Simulation summary

* α-magnesium pyrovanadate, at T = 300 K: r²SCAN cubic force at classical thermal amplitudes (% of harmonic) 15, four-phonon percentage of the total scattering rate of heat-carrying phonons 4, percentage contribution of tunneling to thermal conductivity 9
* AsKMoO6 (Pnma, No. 62), at T = 300 K: r²SCAN cubic force at classical thermal amplitudes (% of harmonic) 15, four-phonon percentage of the total scattering rate of heat-carrying phonons 23, percentage contribution of tunneling to thermal conductivity 30
* orthorhombic silicon disulfide, at T = 300 K: r2SCAN+rVV10 cubic force at classical thermal amplitudes (% of harmonic) 15, four-phonon percentage of the total scattering rate of heat-carrying phonons 20, percentage contribution of tunneling to thermal conductivity 1
* HfMnO3 (R-3, No. 148), at T = 600 K: r2SCAN+U cubic force at classical thermal amplitudes (% of harmonic) 21, four-phonon percentage of the total scattering rate of heat-carrying phonons 16, percentage contribution of tunneling to thermal conductivity 16
* AgGa5S4Se4 (P-42m, No. 111), at T = 300 K: r²SCAN cubic force at classical thermal amplitudes (% of harmonic) 18, four-phonon percentage of the total scattering rate of heat-carrying phonons 16, percentage contribution of tunneling to thermal conductivity 5
* Mg14NiCoO16 (Pmmm), at 600 K: r2SCAN+U cubic force at classical thermal amplitudes (% of harmonic) 19, four-phonon percentage of the total scattering rate of heat-carrying phonons 9
* Li2CN2 (lithium cyanamide) (I4/mmm, No. 139), at T = 600 K: r²SCAN cubic force at classical thermal amplitudes (% of harmonic) 24
* Ca2InAlSe5 (Cmc21), at 300 K: r2SCAN+rVV10 cubic force at classical thermal amplitudes (% of harmonic) 20, four-phonon percentage of the total scattering rate of heat-carrying phonons 15, percentage contribution of tunneling to thermal conductivity 26